PBEsol run on tetragonal NbCsRb2O4 in #121 (remark: doubtful) finished: harmonic mean of the directional hole effective masses = 2.910 m_0
PBEsol run on monoclinic PbSrC4N4S4 in #5 (remark: doubtful) finished: harmonic mean of the directional hole effective masses = 1.000 m_0
PBEsol+D3(BJ) run on SOCl2 in P21/m finished: harmonic mean of the directional hole effective masses = 3.310 m_0
PBEsol run on monoclinic CdLiKS2 in #12 finished: harmonic mean of the directional hole effective masses = 0.767 m_0, Voigt–Reuss–Hill shear modulus = 8.41 GPa, VRH Young's modulus = 23.06 GPa, Poisson's ratio (Voigt–Reuss–Hill average) = 0.372, polycrystalline longitudinal sound velocity = 3.667 km s⁻¹